Compound	Space group	Case	Functional	Remark	Result
rhombohedral CeAg2CsCl6	R-3, no. 148	-	r²SCAN+U	-	main component V_zz of the EFG tensor at Cs -7.09 ×10²¹ V/m²; Cs quadrupolar asymmetry parameter η_Q 0.00; magnitude of the Cs quadrupole coupling constant 0.588 MHz; max. NQR freq. (Cs) 0.126 MHz; main component V_zz of the EFG tensor at Ag 0.51 ×10²¹ V/m²; Ag quadrupolar asymmetry parameter η_Q 0.00
monoclinic Mg2Sr2P3	C2/m, no. 12	300 K	r²SCAN	-	grain-interior phonon thermal conductivity parallel to a at 100 nm grain size 1.8 W/m-K; b-axis lattice thermal conductivity of a single 100 nm grain 3.1 W/m-K; κ_L along c in a single 100 nm grain 1.9 W/m-K
wurtzite CdSe	-	gadolinium substitutional on cadmium (Gd_Cd)	HSE	further charges may be stable; 4f levels left out	ε(+/0) − E_v 1.57 eV; E_c − ε(+/0) 0.02 eV
monoclinic BiSrSb	P21/m, no. 11	-	r²SCAN+rVV10	-	PDOS(E_F) of strontium 4d orbitals per eV per atom of Sr 0.070; PDOS(E_F) of bismuth 6s orbitals per eV per atom of Bi 0.025; PDOS(E_F) of bismuth 6p orbitals per eV per atom of Bi 0.19; PDOS(E_F) of antimony 5s orbitals per eV per atom of Sb 0.009; PDOS(E_F) of antimony 5p orbitals per eV per atom of Sb 0.17